When PbZnSe2 (P4/mmm) is calculated with PBEsol, the volume of the conventional unit cell is 173.6 Å³ and the number of formula units Z is 2.